First-principles data

| compound | symmetry | system | theory | remark | result | experimental value |
|---|---|---|---|---|---|---|
| monoclinic BiInNa2S4 | P2/m | - | DFT-PBEsol | - | bulk modulus 46 GPa | - |
| rhombohedral Cl6Cs2KNp | R-3m | - | DFT-HSE06 | - | theoretical band gap 3.67 eV | - |
| orthorhombic BaLa3Te4 | Cmmm | - | r²SCAN+rVV10 | - | band centre from the Fermi level (filled shells, Te 5s) -12.09 eV; electrons per atom (filled shells, Te 5p) 4.6; band centre from the Fermi level (filled shells, Te 5p) -3.84 eV | - |
| beta-Ga2O3 | - | Ti–C complex (Ti(Ga)–C(O)) | DFT-HSE06 | - | transition level above valence band (+3/+1) 1.99 eV; transition level below conduction band (+3/+1) 2.20 eV; transition level above valence band (+1/-1) 3.23 eV; transition level below conduction band (+1/-1) 0.95 eV | - |
| cubic La | Im-3m | - | vdW-DF2 | doubtful: the cell is unstable against strain in DFT | elastic constant C11 -6.62 GPa; elastic constant C12 44.41 GPa; elastic constant C44 8.69 GPa | C44 10 GPa (bcc, bcc phase, stabilised by temperature) |
| trigonal GeSb4Se7 | P-3m1 | (0001) facet, Se termination above Sb, Se and Sb, from the bulk band edges | DFT-HSE06 | - | surface ionization energy 5.16 eV | - |
| monoclinic O8Se2TlV | C2/m | - | DFT-r2SCAN | - | net magnetic moment 0.00 μB/atom | - |
| rhombohedral Ca12MgSr6 | R-3 | - | DFT-r2SCAN | - | field gradient Vzz (Sr) 0.87 ×10²¹ V/m²; field gradient's asymmetry (Sr) 0.60; quadrupole coupling size (Sr) 6.43 MHz; highest NQR line (Sr) 1.04 MHz; field gradient Vzz (Mg) -0.32 ×10²¹ V/m²; field gradient's asymmetry (Mg) 0.00 | - |
| triclinic CuF12V2 | P-1 | - | r²SCAN+rVV10 | - | hole mass (at 6° from a) 13 m_e | - |
| C5H10N2O6 | P21 | - | r²SCAN with spin–orbit coupling | - | valence spin splitting 0.00 meV; conduction spin splitting 0.00 meV | - |
| hafnon (HfO4Si) | - | Al–Al complex (Al(Si)–Al(Si)) | PBE0 | the host may rearrange around Al_Si–Al_Si(+2) | binding energy (positive if they attract) (Al_Si(+1) + Al_Si(+1) → Al_Si–Al_Si(+2)) 0.90 eV | - |
| cubic AgMgSb | F-43m | Mössbauer hyperfine parameters of 121Sb | DFT-r2SCAN | - | isomer shift against InSb (Sb) 1.64 mm/s; quadrupole coupling (Sb) 0.00 mm/s | - |
| columbite-type CdO6V2 | - | - | DFT-r2SCAN | - | mean electron effective mass 3.30 m_e | - |
| Sr(111) on Al2O3(100) (β-gallia structure) | - | - | r²SCAN+rVV10 | this method failed its lab check | work of separation 0.37 J/m²; work of adhesion (at most twice the metal's surface energy) 0.37 J/m²; contact angle 98 degrees | - |
| hexagonal As4BrCsO6 | P6/mmm | - | r²SCAN+rVV10 | - | formation energy -1.46 eV/atom | - |
| tetragonal GaOTi | P4/nmm | - | rVV10 | - | lowest optical phonon at the zone centre (negative if imaginary) 99.92 cm⁻¹ | - |
| In0.625Ga0.375As0.5P0.5/InP heterojunction grown on InP(001) | - | - | HSE06 with spin–orbit coupling | - | electron barrier from the first layer into the second 0.126 eV; hole barrier from the first layer into the second 0.279 eV; theoretical first layer's gap 0.980 eV; theoretical second layer's gap 1.384 eV | - |
| cubic InPtZn | F-43m | - | DFT-r2SCAN | - | states at the Fermi level 0.38 per eV per atom | - |
| monoclinic La4O9Sr3 | Cc | - | DFT-r2SCAN | signs depend on the cell's orientation | ions' part of the Pockels coefficient (r11) 2.95 pm/V; ions' part of the Pockels coefficient (r13) -2.08 pm/V; ions' part of the Pockels coefficient (r33) 1.36 pm/V; ions' part of the Pockels coefficient (r31) -0.67 pm/V; ions' part of the Pockels coefficient (r62) -0.46 pm/V; ions' part of the Pockels coefficient (r21) -0.43 pm/V | - |
| orthorhombic ordered CsMg0.5Zn0.5P | Ibam | - | r²SCAN+rVV10 | - | energy above hull 15 meV/atom; cohesive energy 2.69 eV/atom; density 4.27 g/cm³ | - |
| monoclinic NiPd2RuSi4 | Pm | - | DFT (LDA) | doubtful: it includes the strain energy of another functional's geometry | formation energy -0.62 eV/atom | - |
| tetragonal CoFe2NiP4Pd4 | I-42m | +6.75% shear strain between [100] and [001] | DFT-r2SCAN | - | lowest optical phonon at the zone centre (negative if imaginary) 60.34 cm⁻¹ | - |
| CdHgS2 | I-42d | +0.5% biaxial strain in the (100) plane | DFT-HSE06 | - | lowest optical phonon at the zone centre (negative if imaginary) 35.21 cm⁻¹ | - |
| trigonal Ga6NTi10 | P-31m | - | DFT-r2SCAN | - | nearest neighbours (Ti–N) 2.14 Å; nearest neighbours (Ti–Ga) 2.63 Å; nearest neighbours (Ti–Ti) 2.64 Å | - |
| Fe(TeO3)F | P21/c | - | r²SCAN+U | - | mean Bader basin volume (Fe) 7.6 Å³; mean Bader basin volume (Te) 17.0 Å³; mean Bader basin volume (O) 14.4 Å³; mean Bader basin volume (F) 12.9 Å³ | - |
| orthorhombic B3Be2KO7 | Pmn21 | - | DFT-r2SCAN | - | mean Bader charge (K) 0.89 e; mean Bader charge (Be) 1.76 e; mean Bader charge (B) 2.43 e; mean Bader charge (O) -1.67 e | - |
| orthorhombic Ni5Zn | Cmmm | -1.5% uniaxial strain along [100] | DFT-PBEsol | - | lattice constant a 3.450 Å; lattice constant b 10.55 Å; lattice constant c 3.516 Å; density 9.313 g/cm³; mean distance to the nearest neighbour 2.438 Å; shortest distance from Ni to its first shell of neighbours 2.419 Å | - |
| orthorhombic LaO3Pt | Pbcm | at 600 K | DFT-r2SCAN | - | lattice thermal conductivity (a) 1.8 W/(m K); lattice thermal conductivity (b) 2.1 W/(m K); lattice thermal conductivity (c) 3.6 W/(m K) | - |
| rhombohedral O12SeY6 | R-3 | N substitutional on O (N(O)), site 18f at 0.04 0.18 0.89, in equilibrium with the phases into which the crystal would decompose | r²SCAN with HSE06 band edges | - | formation energy with Fermi level at valence band top (charge +1) 3.65 eV; formation energy with Fermi level at valence band top (charge 0) 4.99 eV; formation energy with Fermi level at valence band top (charge -1) 7.13 eV | - |
| triclinic C6H6AlIO2 | P-1 | - | r²SCANh | - | theoretical smallest direct gap 4.120 eV | - |
| tetragonal GaNi4Rh4 | I4/mmm | - | DFT-r2SCAN | - | site moments (Ni) 0.68 μB; site moments (Rh) 0.48 μB | - |
| trigonal AgBr6LiPu | P-31c | - | r²SCAN+U | - | energy above hull 16 meV/atom; density 5.25 g/cm³ | - |